Calculated properties

According to r2SCAN+rVV10, amorphous 32.9In2O3-37.8ZnO-22.4ZrO2-7Ga2O3 (mol%) (remark: a learned potential made the glass) has a harmonic c_V at 500 K of 0.477 kJ/(kg K) and a harmonic c_V at 600 K of 0.491 kJ/(kg K).
According to r2SCAN+rVV10, a-Si0.64B0.29Al0.07O0.496N0.882 (remark: a learned potential made the glass) has a harmonic c_V at 100 K of 0.197 kJ/(kg K), a harmonic c_V at 150 K of 0.353 kJ/(kg K), a harmonic c_V at 200 K of 0.497 kJ/(kg K), a harmonic c_V at 250 K of 0.626 kJ/(kg K), a harmonic c_V at 300 K of 0.736 kJ/(kg K) and a harmonic c_V at 400 K of 0.908 kJ/(kg K).
At the r2SCAN+rVV10 level, a-Si89B11 (density 2.244 g/cm³) (remark: a learned potential made the glass) shows a harmonic c_V at 100 K of 0.303 kJ/(kg K), a harmonic c_V at 150 K of 0.478 kJ/(kg K), a harmonic c_V at 200 K of 0.607 kJ/(kg K), a harmonic c_V at 250 K of 0.695 kJ/(kg K), a harmonic c_V at 300 K of 0.756 kJ/(kg K) and a harmonic c_V at 400 K of 0.830 kJ/(kg K).
According to r2SCAN+rVV10, a-Ge36As30Te34 (remark: a learned potential made the glass) has a harmonic c_V at 500 K of 0.267 kJ/(kg K) and a harmonic c_V at 600 K of 0.268 kJ/(kg K).
At the r2SCAN+rVV10 level, a-Ga11Sb55Te16Se18 (remark: a learned potential made the glass) shows a harmonic c_V at 100 K of 0.180 kJ/(kg K), a harmonic c_V at 150 K of 0.204 kJ/(kg K), a harmonic c_V at 200 K of 0.214 kJ/(kg K), a harmonic c_V at 250 K of 0.219 kJ/(kg K), a harmonic c_V at 300 K of 0.221 kJ/(kg K) and a harmonic c_V at 400 K of 0.224 kJ/(kg K).
At the r2SCAN+rVV10 level, amorphous 57ZrO2-33BaO-10TiO2 (mol%) (remark: a learned potential made the glass) shows a harmonic c_V at 100 K of 0.187 kJ/(kg K), a harmonic c_V at 150 K of 0.270 kJ/(kg K), a harmonic c_V at 200 K of 0.332 kJ/(kg K), a harmonic c_V at 250 K of 0.376 kJ/(kg K), a harmonic c_V at 300 K of 0.408 kJ/(kg K) and a harmonic c_V at 400 K of 0.448 kJ/(kg K).
According to r2SCAN+rVV10, a-Ge45Sb11Te15Se29 (remark: a learned potential made the glass) has a harmonic c_V at 100 K of 0.207 kJ/(kg K), a harmonic c_V at 150 K of 0.242 kJ/(kg K), a harmonic c_V at 200 K of 0.258 kJ/(kg K), a harmonic c_V at 250 K of 0.266 kJ/(kg K), a harmonic c_V at 300 K of 0.271 kJ/(kg K) and a harmonic c_V at 400 K of 0.276 kJ/(kg K).
According to r2SCAN+rVV10, amorphous 33.3Y2O3-66.7ZrO2 (mol%) (remark: a learned potential made the glass) has a harmonic c_V at 500 K of 0.527 kJ/(kg K) and a harmonic c_V at 600 K of 0.542 kJ/(kg K).
At the r2SCAN+rVV10 level, a-La0.56Al0.44O0.913N0.391 (remark: a learned potential made the glass) shows a harmonic c_V at 500 K of 0.467 kJ/(kg K) and a harmonic c_V at 600 K of 0.483 kJ/(kg K).
At the r2SCAN+rVV10 level, amorphous La59Al22Ti11Nb8 oxide (remark: a learned potential made the glass) shows a harmonic c_V at 100 K of 0.185 kJ/(kg K), a harmonic c_V at 150 K of 0.267 kJ/(kg K), a harmonic c_V at 200 K of 0.328 kJ/(kg K), a harmonic c_V at 250 K of 0.372 kJ/(kg K), a harmonic c_V at 300 K of 0.404 kJ/(kg K) and a harmonic c_V at 400 K of 0.445 kJ/(kg K).
According to r2SCAN+rVV10, a-SiO0.762N0.825 (remark: a learned potential made the glass) has a harmonic c_V at 100 K of 0.195 kJ/(kg K), a harmonic c_V at 150 K of 0.347 kJ/(kg K), a harmonic c_V at 200 K of 0.483 kJ/(kg K), a harmonic c_V at 250 K of 0.602 kJ/(kg K), a harmonic c_V at 300 K of 0.704 kJ/(kg K) and a harmonic c_V at 400 K of 0.858 kJ/(kg K).
According to r2SCAN+rVV10, a-Al0.5Si0.5O1.5N0.167 (remark: a learned potential made the glass) has a harmonic c_V at 100 K of 0.236 kJ/(kg K), a harmonic c_V at 150 K of 0.399 kJ/(kg K), a harmonic c_V at 200 K of 0.540 kJ/(kg K), a harmonic c_V at 250 K of 0.658 kJ/(kg K), a harmonic c_V at 300 K of 0.755 kJ/(kg K) and a harmonic c_V at 400 K of 0.897 kJ/(kg K).
At the r2SCAN+rVV10 level, amorphous Si80Al20 oxide (remark: a learned potential made the glass) shows a harmonic c_V at 500 K of 0.978 kJ/(kg K) and a harmonic c_V at 600 K of 1.04 kJ/(kg K).
According to r2SCAN+rVV10, amorphous 51.4SiO2-34.3BaO-10.3B2O3-4La2O3 (mol%) (remark: a learned potential made the glass) has a harmonic c_V at 500 K of 0.581 kJ/(kg K) and a harmonic c_V at 600 K of 0.611 kJ/(kg K).
According to r2SCAN+rVV10, amorphous 62.6Al2O3·37.4TiO2 (remark: a learned potential made the glass) has a harmonic c_V at 500 K of 0.953 kJ/(kg K) and a harmonic c_V at 600 K of 1.00 kJ/(kg K).
At the r2SCAN+rVV10 level, a-Zr33.33O66.67 (remark: a learned potential made the glass) shows a harmonic c_V at 500 K of 0.544 kJ/(kg K) and a harmonic c_V at 600 K of 0.561 kJ/(kg K).
According to r2SCAN+rVV10, amorphous 62.4ZnO-23.7GeO2-7.5In2O3-6.5SnO2 (mol%) (remark: a learned potential made the glass) has a harmonic c_V at 100 K of 0.214 kJ/(kg K), a harmonic c_V at 150 K of 0.304 kJ/(kg K), a harmonic c_V at 200 K of 0.372 kJ/(kg K), a harmonic c_V at 250 K of 0.422 kJ/(kg K), a harmonic c_V at 300 K of 0.459 kJ/(kg K) and a harmonic c_V at 400 K of 0.507 kJ/(kg K).
According to r2SCAN+rVV10, amorphous Zr32Si17Te51 oxide (remark: a learned potential made the glass) has a harmonic c_V at 100 K of 0.189 kJ/(kg K), a harmonic c_V at 150 K of 0.274 kJ/(kg K), a harmonic c_V at 200 K of 0.338 kJ/(kg K), a harmonic c_V at 250 K of 0.387 kJ/(kg K), a harmonic c_V at 300 K of 0.424 kJ/(kg K) and a harmonic c_V at 400 K of 0.473 kJ/(kg K).
At the r2SCAN+rVV10 level, amorphous 64Ta2O5-16.2Al2O3-19.8BaO (mol%) (remark: a learned potential made the glass) shows a harmonic c_V at 500 K of 0.376 kJ/(kg K) and a harmonic c_V at 600 K of 0.391 kJ/(kg K).
At the r2SCAN+rVV10 level, a-Si47Te27Se26 (remark: a learned potential made the glass) shows a harmonic c_V at 100 K of 0.201 kJ/(kg K), a harmonic c_V at 150 K of 0.253 kJ/(kg K), a harmonic c_V at 200 K of 0.288 kJ/(kg K), a harmonic c_V at 250 K of 0.310 kJ/(kg K), a harmonic c_V at 300 K of 0.324 kJ/(kg K) and a harmonic c_V at 400 K of 0.341 kJ/(kg K).
At the r2SCAN+rVV10 level, amorphous 56.2ZrO2-39.6HfO2-4.2Lu2O3 (mol%) (remark: a learned potential made the glass) shows a harmonic c_V at 500 K of 0.407 kJ/(kg K) and a harmonic c_V at 600 K of 0.421 kJ/(kg K).
At the r2SCAN level, amorphous W78Ca22 (remark: a learned potential made the glass; the alloy has partly unmixed) shows a harmonic c_V at 500 K of 0.162 kJ/(kg K) and a harmonic c_V at 600 K of 0.162 kJ/(kg K).
At the r2SCAN+rVV10 level, amorphous 80.2Ga2O3·19.8SnO2 (remark: a learned potential made the glass) shows a harmonic c_V at 500 K of 0.563 kJ/(kg K) and a harmonic c_V at 600 K of 0.584 kJ/(kg K).
At the r2SCAN+rVV10 level, amorphous 50La2O3-38.7Al2O3-11.3ZrO2 (mol%) (remark: a learned potential made the glass) shows a harmonic c_V at 100 K of 0.186 kJ/(kg K), a harmonic c_V at 150 K of 0.271 kJ/(kg K), a harmonic c_V at 200 K of 0.335 kJ/(kg K), a harmonic c_V at 250 K of 0.383 kJ/(kg K), a harmonic c_V at 300 K of 0.419 kJ/(kg K) and a harmonic c_V at 400 K of 0.465 kJ/(kg K).
According to r2SCAN+rVV10, amorphous Ge14Te86 (remark: a learned potential made the glass) has a harmonic c_V at 100 K of 0.172 kJ/(kg K), a harmonic c_V at 150 K of 0.190 kJ/(kg K), a harmonic c_V at 200 K of 0.197 kJ/(kg K), a harmonic c_V at 250 K of 0.201 kJ/(kg K), a harmonic c_V at 300 K of 0.203 kJ/(kg K) and a harmonic c_V at 400 K of 0.205 kJ/(kg K).
At the r2SCAN+rVV10 level, amorphous 80.2ZnO·15Ga2O3·4.8In2O3 (remark: a learned potential made the glass) shows a harmonic c_V at 500 K of 0.551 kJ/(kg K) and a harmonic c_V at 600 K of 0.566 kJ/(kg K).
At the r2SCAN+rVV10 level, amorphous 42.7La2O3-16.2Nb2O5-29.1SiO2-12Bi2O3 (mol%) (remark: a learned potential made the glass) shows a harmonic c_V at 500 K of 0.415 kJ/(kg K) and a harmonic c_V at 600 K of 0.428 kJ/(kg K).
At the r2SCAN+rVV10 level, a-Si42B58 (density 2.279 g/cm³) (remark: a learned potential made the glass) shows a harmonic c_V at 100 K of 0.259 kJ/(kg K), a harmonic c_V at 150 K of 0.464 kJ/(kg K), a harmonic c_V at 200 K of 0.643 kJ/(kg K), a harmonic c_V at 250 K of 0.788 kJ/(kg K), a harmonic c_V at 300 K of 0.902 kJ/(kg K) and a harmonic c_V at 400 K of 1.06 kJ/(kg K).
At the r2SCAN+rVV10 level, a-P12Se88 (remark: a learned potential made the glass) shows a harmonic c_V at 100 K of 0.234 kJ/(kg K), a harmonic c_V at 150 K of 0.277 kJ/(kg K), a harmonic c_V at 200 K of 0.299 kJ/(kg K), a harmonic c_V at 250 K of 0.312 kJ/(kg K), a harmonic c_V at 300 K of 0.320 kJ/(kg K) and a harmonic c_V at 400 K of 0.329 kJ/(kg K).
At the r2SCAN+rVV10 level, a-Si9As44Sb17Se30 (remark: a learned potential made the glass) shows a harmonic c_V at 100 K of 0.210 kJ/(kg K), a harmonic c_V at 150 K of 0.252 kJ/(kg K), a harmonic c_V at 200 K of 0.274 kJ/(kg K), a harmonic c_V at 250 K of 0.286 kJ/(kg K), a harmonic c_V at 300 K of 0.293 kJ/(kg K) and a harmonic c_V at 400 K of 0.301 kJ/(kg K).
At the r2SCAN+rVV10 level, a-Ge43Si24Se33 (remark: a learned potential made the glass) shows a harmonic c_V at 100 K of 0.226 kJ/(kg K), a harmonic c_V at 150 K of 0.286 kJ/(kg K), a harmonic c_V at 200 K of 0.321 kJ/(kg K), a harmonic c_V at 250 K of 0.341 kJ/(kg K), a harmonic c_V at 300 K of 0.354 kJ/(kg K) and a harmonic c_V at 400 K of 0.369 kJ/(kg K).
At the r2SCAN+rVV10 level, amorphous Zr62Hf38 oxynitride with 38% N (remark: a learned potential made the glass) shows a harmonic c_V at 100 K of 0.138 kJ/(kg K), a harmonic c_V at 150 K of 0.210 kJ/(kg K), a harmonic c_V at 200 K of 0.266 kJ/(kg K), a harmonic c_V at 250 K of 0.308 kJ/(kg K), a harmonic c_V at 300 K of 0.338 kJ/(kg K) and a harmonic c_V at 400 K of 0.377 kJ/(kg K).